DFT results

Compound; Symmetry; Functional; Spin magnetization [T]
Ir2Co5; C2/m, monoclinic; r2SCAN with spin–orbit coupling; 1.59